{"formula": "Sr₂RhO₄", "sg": "I4/mmm, #139", "xc": "DFT-PBEsol", "unit cell volume [Å³]": 188.1, "number of atoms in the cell": 14, "volume per atom [Å³]": 13.44}
{"formula": "CoNi₃Si₄", "sg": "Pm, #6", "xc": "DFT-PBEsol", "volume of the conventional unit cell [Å³]": 93.72, "number of formula units Z": 1, "volume per atom [Å³]": 11.71}